Computed values

| compound | symmetry | system | method | result |
|---|---|---|---|---|
| Ag4SiGeTe6 | Cm | - | N12 | ΔH_f -0.03 eV atom⁻¹ |
| Ru5B2 | C2/c | - | r2SCAN meta-GGA | ρ 10.87 g/cm3; formation energy ΔE_cp relative to the most competing phases 122 meV/atom; cohesive energy 6.35 eV atom⁻¹; total DOS at the Fermi energy 0.88 per eV per atom |
| SrPtSn2Si | I4mm | in the unit cell of BaPtSn2Si | LDA+U | electronic density of states near the Fermi level (within about 0.2 eV) 0.298 states/eV per atom |
| PdSiSe3 | Cmmm | - | r2SCAN+rVV10 | calculated lowest direct bandgap 0.92 eV |